rVV10 run on C10H16N2O3S4 (C2/c) finished: cell volume V = 1433 Å³, number of atoms in the cell = 140